Calculated properties

formula & space group & theory & relative mass increase Δm/m_0 for the first Mg uptake step [%] \\
\hline
Zr5Si3O & P63/mcm, hexagonal & DFT (r2SCAN) & 2.2 \\